When tetragonal Fe3Pt (P4/mmm) is calculated with HSE (remark: doubtful: it includes the strain energy of another functional's geometry), the ΔE relative to P2/m is 0.82 meV atom⁻¹.